First-principles data

Ag3Co(CN)6 (P-31m); DFT (r2SCAN); principal component of the electric field gradient at the silver site -25.3 ×10²¹ V/m²; asymmetry parameter η of the Ag EFG tensor 0.13; principal component of the electric field gradient at the cobalt site -0.096 ×10²¹ V/m²; asymmetry parameter η of the Co EFG tensor 0.00; size of the Co NMR quadrupolar coupling C_Q 0.977 MHz; highest nuclear quadrupole resonance frequency of cobalt 0.209 MHz
C₇H₁₃N₃O₃ (P2₁, monoclinic); r2SCAN+rVV10 shifted to the HSE06 gap; 589 nm refractive index for polarization 18° off the c-axis 1.57; index of refraction at 12° to the a-axis for a wavelength of 589 nm 1.63; refractive index n along [010] at λ = 589 nm 1.65
MgCd3(SeO3)4 (P-1); DFT (r2SCAN); stiffness coefficient c44 23.9 GPa; stiffness coefficient c55 25.4 GPa; stiffness coefficient c66 29.5 GPa; stiffness coefficient c14 1.0 GPa; stiffness coefficient c15 -1.4 GPa; stiffness coefficient c16 2.8 GPa
GaZn₃YLa₃ (R3m, rhombohedral); r2SCAN+SOC (remark: doubtful: it includes the strain energy of another functional's geometry); energy of mixing ΔE_mix (reference states: La₄Zn₃Ga and Y₄Zn₃Ga, both in space group R-3m) 15.93 meV/atom
CdTe₀.₃₇₁S₀.₆₂₉ (F-43m, cubic), random solid solution; hybrid DFT (HSE06); calculated band gap in the presence of spin-orbit coupling 1.48 eV; calculated band-gap bowing 1.28 eV; E_g bowing b including spin-orbit effects 1.47 eV
Bi₂AlNaCs₂ (Ibam, orthorhombic); r2SCAN+rVV10 shifted to the HSE06 gap; calculated energy difference ΔE (absorption onset minus band gap) 0.15 eV; photon energy at which the direct absorption coefficient reaches 10 μm⁻¹ 1.91 eV; α_dir(589 nm) 15 per μm; ideal solar cell efficiency for a 0.5 μm thick absorber with direct absorption only 28.1 %
Al₃Zr₅C (20-21) surface (P6₃/mcm, hexagonal); DFT (r2SCAN); surface energy per unit area 1.96 J/m2
Mg3InGa8 (P3m1); DFT (r2SCAN); unscreened plasma energy of the conduction electrons 6.94 eV; minimum unscreened plasma energy over polarizations 4.86 eV; lowest-energy plasmon 13.12 eV; quasi-static Q_LSPR (−ε_1/ε_2) at 633 nm 1.4; opaque-surface solar absorptance α_sol 14 %; visible light transmission (VLT) through a 10 nm film 9 %